First-principles data

compound, symmetry, case, functional, remark, result
Y2CoGaC, P4/mmm, -, DFT (r2SCAN), -, average spin moment ms per Co site including the moments it induces 1.49 μB
Bi4SOSe2Cl4, Cm, +3% uniaxial strain along [001], rVV10, without LO-TO splitting, highest-frequency Γ mode without LO–TO splitting 413 cm⁻¹